Ca2Pt4ZnGa3 in P-4m2 / DFT-r2SCAN / plasma energy: 4.29 eV / rms electron group velocity at E_F: 6.08 ×10⁵ m/s / electrical resistivity times electron MFP: 17.0 ×10⁻¹⁶ Ω m² / ħω_p,min: 4.06 eV / maximum plasma frequency: 4.39 eV / ρλ along the most favorable axis: 15.4 ×10⁻¹⁶ Ω m²
TiFeSi in P-62m, (122) facet / DFT-r2SCAN / surface energy per unit area: 2.38 J/m²
Zn2Sn2SbP3 in C2, temperature: 300, mass of: Sb, mass: 31.0 / Boltzmann equation in r²SCAN+rVV10, with Sb's mass set to 31 / share of κ_lat due to interband phonon tunnelling at 300 K (r2SCAN, Boltzmann equation, mass substitution on one element): 0.29 % / four-phonon contribution to the total scattering rate of heat-carrying phonons at 300 K with one element's mass modified (BTE, r2SCAN): 16.7 % / κ-weighted median phonon MFP at 300 K with mass substitution on one element (Boltzmann transport, r2SCAN meta-GGA): 366.5 nm / κ_ph,a (300 K, r2SCAN BTE, modified mass for one atomic species): 28.84 W/(m·K) / b-axis lattice thermal conductivity at 300 K (BTE, r2SCAN) with the atomic mass of one element changed: 26.04 W/(m·K) / lattice thermal conductivity along the c axis at 300 K (BTE, r2SCAN, one element's mass modified): 28.92 W/(m·K)
NaSmSe2 in R-3m, at 300 K / r²SCAN+rVV10 / κ_L,a: 4.6 W/(m·K) / κ_L along b: 4.6 W/(m·K) / phonon thermal conductivity parallel to c: 1.6 W/(m·K)
Pm-3m TbZn(110) on Pnma SrY2O4(001) / r²SCAN+rVV10 (remark: this method failed a lab check: work of separation) / separation work: 1.56 J/m²
TlAg2CuF8 in I-4 / DFT-r2SCAN / in-plane (ab) electron effective mass: 34 mₑ
BaWTeO5F2 in P2_1/c, interstitial H atom (H_i) / r²SCAN with HSE06 band edges / zero-phonon line for hole capture in charge state 0: 3.57 eV / relaxation energy for hole capture in charge state 0: 1.14 eV / mean phonon energy of the q → q + 1 hole-capture transition with q = 0: 78 meV / ΔE_b (classical, nonradiative hole capture, q = 0): 1.30 eV / PL band maximum ħω_max for radiative capture of a VBM hole in charge state 0: 2.43 eV / PL band width W(300 K) for hole capture by the 0 state: 0.74 eV
RbUO3Cl in P2_1/m, (001) facet, Cl-terminated, with RbO beneath / DFT-r2SCAN / out-of-plane displacement of outer chlorine atoms (positive away from the slab centre): -0.12 Å
CdZn3Te4 in Cm, (010) facet, 6.5 Å thick film / DFT-r2SCAN / surface IP: 5.47 eV
NaPbScCl6 in P-31c / r²SCAN+rVV10 / effective mass of electrons: 26.00 mₑ
Mg7In2Ga in P3m1 / DFT-r2SCAN / real relative permittivity (n² − k²) at 633 nm: 7.3 / Im(ε) at 633 nm: 68
hexagonal CuS, at the r²SCAN equilibrium geometry / DFT-HSE06 / calculated energy band gap: 0.00 eV
Mn3PtS8 in R-3m / r²SCAN+rVV10 / phonon cutoff frequency: 383 1/cm / average phonon frequency: 245 1/cm / first-moment Debye temperature: 471 K / largest phonon DOS gap: 37 1/cm / ZPVE: 45.6 meV atom⁻¹ / gravimetric heat capacity at constant volume (298 K): 0.427 J/g·K
Mg3Pd7As4 in C2/m / DFT-r2SCAN / volume per atom: 16.6 Å³/atom
BaYAgSe3 in P2_1/m / r²SCAN+rVV10 / Ag–Se nearest-neighbor distance: 2.65 Å / Y–Se nearest-neighbor distance: 2.86 Å / Ba–Se nearest-neighbor distance: 3.26 Å
SrLaN4 in C2 / DFT-r2SCAN / absolute value of eQV_zz/h at the lanthanum nucleus: 44.9 MHz / highest nuclear quadrupole resonance frequency of lanthanum: 9.43 MHz
Ba2GeS4 in Pnma, S monovacancy (V_S), multiplicity 4, Wyckoff letter c, fractional position 0.19, 0.25, 0.41 / r²SCAN+rVV10 with HSE06 band edges (remark: further charges may be stable; The perfect crystal gains by a distortion that a defect or a carrier set off in another calculation, so it is probably unstable at 0 K, and these numbers are for the undistorted form; From another starting structure this defect rearranged the whole cell, so a lower form exists, its energies are upper limits, and its levels may be wrong) / number of unpaired electrons per defect of charge +2: 0.00 / number of unpaired electrons per defect of charge +1: 1 / number of unpaired electrons per defect of charge 0: 0.00
ZnBeS2 in I-42d / DFT-r2SCAN / Zn c-axis RMS displacement at 298 K: 0.096 Å / 298 K rms displacement ⟨u_⊥c²⟩^(1/2) of zinc atoms: 0.091 Å / Be c-axis RMS displacement at 298 K: 0.091 Å / 298 K rms displacement ⟨u_⊥c²⟩^(1/2) of beryllium atoms: 0.091 Å / S c-axis RMS displacement at 298 K: 0.080 Å / 298 K rms displacement ⟨u_⊥c²⟩^(1/2) of sulfur atoms: 0.078 Å
MgCdTe2 in P-4m2 / r²SCAN+rVV10 / phononic thermal conductivity κ_ph parallel to the crystallographic a axis at 300 K from the BTE at the r2SCAN level: 5.51 W/(m·K) / r2SCAN lattice thermal conductivity κ_L in the b direction at 300 K from the phonon Boltzmann equation: 5.51 W/(m·K) / c-axis lattice thermal conductivity at 300 K from the Boltzmann transport equation with r2SCAN: 4.85 W/(m·K) / Λ_50 at 300 K (phonon BTE, r2SCAN): 110.6 nm / lattice contribution to the thermal conductivity at 300 K (directional average, single isotope per element, r2SCAN + BTE): 5.40 W/(m·K) / four-phonon scattering fraction for heat-carrying modes at 300 K from the Boltzmann transport equation with r2SCAN: 24.0 %
amorphous Ga–Mg–In–Sn–O (15.5 at.% Ga, 12.2 at.% Mg, 11.7 at.% In, 2.5 at.% Sn and 58.1 at.% O) / r²SCAN with HSE06's shift (remark: a learned potential made the glass) / refractive index n at λ = 633 nm: 1.925
SnSb2Te4 in Cmcm / DFT-HSE06 / calculated smallest direct gap: 0.47 eV / calculated E_g^SOC: 0.00 eV
LaYBi in P4/nmm, (100) facet, 4.6 Å thick film / r²SCAN+SOC (remark: doubtful: it includes the strain energy of another functional's geometry) / surface energy per unit area: 0.89 J/m²
Hf3Ti2S5Se5 in Cm, ultrathin sheet, thickness of 2 layers / r²SCAN+D3(BJ) / cleavage energy E_cl: 0.36 J/m²
FeNi5Pd6 in P2/m / DFT-r2SCAN / average Bader charge of Fe: 0.78 e / average Bader charge of Ni: 0.24 e / average Bader charge of Pd: -0.33 e
Mn2SnF6 in P-31m, (11-20) facet, 8.3 Å thick film / DFT-r2SCAN / highest spin magnetic moment among all atomic sites: 4.389 μ_B
Sr2HfPt4Ga3 in P-4m2 / DFT-r2SCAN / electron occupation of the 5d subshell per hafnium atom: 2.9 / barycentre of the filled part of the Hf 5d band referenced to the Fermi energy: -2.96 eV / electron occupation of the 5d subshell per platinum atom: 9.0 / barycentre of the filled part of the Pt 5d band referenced to the Fermi energy: -3.76 eV / electron occupation of the 4s subshell per gallium atom: 1.3 / barycentre of the filled part of the Ga 4s band referenced to the Fermi energy: -6.86 eV
Sm3SbO7 in Cmcm / DFT-r2SCAN (remark: 4f levels left out) / energy above the convex hull: 0.0 meV atom⁻¹ / crystallographic density D_x: 7.36 g/cc / spin-orbit-corrected formation energy per atom: -3.164 eV atom⁻¹
Li2RhO2F in P-3m1 / DFT-r2SCAN / effective mass of electrons: 1.34 mₑ
KAgInF6 in C2 / DFT-r2SCAN / effective mass of electrons: 24.00 mₑ
Ni5Au2Sb in I4/mmm / DFT-PBEsol / lowest optical-branch frequency at the BZ center (negative for an imaginary mode): 89.48 1/cm
Cu2Ga2Te3Se in C2 / r²SCAN+rVV10 and r²SCAN (remark: signs depend on the cell's orientation) / piezo coefficient d14: -1.5 pC/N / piezo coefficient d16: 2.0 pC/N / piezo coefficient d21: 1.1 pC/N / piezo coefficient d22: -0.4 pC/N / piezo coefficient d23: -0.5 pC/N / piezo coefficient d25: -1.9 pC/N
SrNiAl4 in Cmcm / DFT-r2SCAN / abs. cross section per particle volume (small sphere in water, 400–700 nm): 15 μm²/μm³ / abs. cross section per particle volume (small sphere in water, 700–1350 nm): 4.6 μm²/μm³